First-principles data

compound, space group, theory, result
BaCe4Rh5, Cmcm, PBE, cell volume V (Z = 4) 959.2 Å³
In2Te5(I), "Cc, no. 9", r2SCAN+rVV10, conventional cell volume 983.9 Å³; number of formula units Z 4; volume per atom 35.14 Å³
Os2Ce, "Fd-3m, no. 227", r²SCAN, cell volume 437.5 Å³; number of atoms in the cell 24; volume per atom 18.23 Å³
AlCaLiF6, "P-31m, no. 162", SevenNet-l3i5 (machine-learned potential), unit cell volume 241.1 Å³; number of atoms in the cell 18
Si6P2S9, "P-43m, no. 215", HSE06, unit cell volume (Z = 2) 962.2 Å³
In2AuAgTe4, "I-4, no. 82", PET-OMat-S+D3(BJ) (machine-learned potential), volume of the unit cell (16 atoms) 531.7 Å³
CdMgAt4, "I41/a, no. 88", r2SCAN+D4, volume of the unit cell (24 atoms) 1062 Å³
SiO2, "P21, no. 4", non-SCC DFTB (tight binding), conventional cell volume (12 atoms) 166.9 Å³
AgFeZr4, "P4/mcc, no. 124", r²SCAN, cell volume V 242.6 Å³; number of atoms in the cell 12
Mg2Al3InSe8, R-3m, r²SCAN, conventional cell volume (hexagonal axes) 972.9 Å³; number of atoms in the cell 42
AlScN2, "P4/mmm, no. 123", RPBE, cell volume V (4 atoms) 41.61 Å³
V2CoK2O7, "P-421m, no. 113", r2SCAN+U, cell volume V (24 atoms) 398.6 Å³
CuRh2Sr3, "R-3c, no. 167", r²SCAN, "unit cell volume (hexagonal axes, Z = 6) 965.9 Å³; volume per atom 26.83 Å³"
BaAu2, P6/mmm, PET-OMat-S (machine-learned potential), unit cell volume (Z = 1) 88.15 Å³
Sn2CdPb5Te8, "Cm, no. 8", r²SCAN, unit cell volume 1069 Å³; number of atoms in the cell 32; volume per atom 33.39 Å³
C16H14ClNO4, "P-1, no. 2", r2SCAN+rVV10, volume of the unit cell 695.5 Å³; number of formula units Z 2; volume per atom 9.660 Å³